Computed values

Crystal, Space group, Method, Remark, Result
B2MoO6, Cm, DFT (r2SCAN), -, calculated density 3.08 g cm⁻³; energy relative to competing phases 46 meV/atom; E_coh 6.18 eV atom⁻¹
gamma′-Co3Ti, -, DFT (r2SCAN), -, calculated density 8.08 g cm⁻³; E_coh 4.88 eV atom⁻¹; D(EF) 0.85 per eV per atom
amorphous Hf19Zr11.2La3.7O66, -, r²SCAN+rVV10, a learned potential made the glass, mass density (ρ) 7.785 g cm⁻³; Young modulus 142.484 GPa; ⟨CN_cation⟩ 6.562; avg. bond length 2.165 Å; formation energy E_f -3.716 eV atom⁻¹
CaZn10In, I41/amd, DFT (r2SCAN), -, calculated density 6.86 g cm⁻³; energy relative to competing phases 34 meV/atom; E_coh 1.77 eV atom⁻¹; D(EF) 0.21 per eV per atom